Simulation summary

## V2F7 (No. 15)
r2SCAN+U results
cell volume (Z = 4): 514.4 Å³

## HgTe (P42/mnm)
Stillinger-Weber (force field) results
unit cell volume: 290.7 Å³
number of atoms in the cell: 8

## O1-NiO2
r2SCAN+U results
volume of the unit cell (3 atoms): 30.81 Å³

## In2AgNiPd (No. 156)
LDA results
unit-cell volume (Z = 1): 85.85 Å³

## SbBN2 (No. 156)
PBEsol results
conventional cell volume: 42.56 Å³
number of formula units Z: 1

## Mo2Se3S (No. 187)
r2SCAN+rVV10 results
conventional cell volume: 239.6 Å³
number of formula units Z: 2

## Co3AuO6 (C2/m)
r2SCAN+U results
cell volume V (Z = 2): 195.6 Å³

## WVN2 (No. 160)
r2SCAN results
unit cell volume (hexagonal axes): 117.0 Å³
number of formula units Z: 3